Ba2GeF8 [C2/m] by DFT-r2SCAN => formation energy per atom -3.57 eV per atom
C4H6AgF6N2Sb [P21/c] by r2SCAN+rVV10 => n(Ag 4d) per atom summed over filled states 9.8, occupied Ag 4d band center relative to the valence band maximum -1.40 eV, n(Sb 5s) per atom summed over filled states 0.6, occupied Sb 5s band center relative to the valence band maximum -9.53 eV, n(Sb 5p) per atom summed over filled states 0.8, occupied Sb 5p band center relative to the valence band maximum -6.40 eV